- orthorhombic NiPt [Pmc21, orthorhombic]: r²SCAN + spin-orbit coupling BH_max limit 63 kJ/m³, spin magnetization 0.56 T; vs measured: NiPt (disordered, Fm-3m): saturation moment per atom 0.25 μB (disordered, vibrating sample magnetometer)